Calculated properties

Na2PdP in Cmcm, No. 63 was studied in r2SCAN, where its interband ε2 (0.5 eV) equals 17, its interband ε2 (0.75 eV) equals 9.4, its interband ε2 (1 eV) equals 4.6, its interband ε2 (1.25 eV) equals 3.2, its interband ε2 (1.5 eV) equals 4.3 and its interband ε2 (2 eV) equals 4.9.
Within r2SCAN+rVV10, NbS2Br2 in C2/m, No. 12 is found to have a mean Bader charge (Nb) of 1.76 e, a mean Bader charge (S) of -0.34 e and a mean Bader charge (Br) of -0.54 e.